Calculated properties

Au2Ni5Sb (space group I4/mmm, no. 139) | HSE06 (remark: doubtful: it relaxed to a cell whose proportions differ from the given one's by over 8%) | formation energy: -0.01 eV/atom
Sr2CdWO6 (space group P21/c) | r2SCAN | calculated least direct gap slope with log volume: 1.00 eV | hydrostatic bulk modulus: 137 GPa
AuSnTe (space group Pca21) | r2SCAN+rVV10 | nearest neighbours (Au–Sn): 2.75 Å | nearest neighbours (Au–Te): 2.84 Å
SeSn3Te2(0001) surface (space group P-3m1, no. 164), top layer half a plane of Se, then Sn | r2SCAN+rVV10 | surface energy: 0.41 J/m2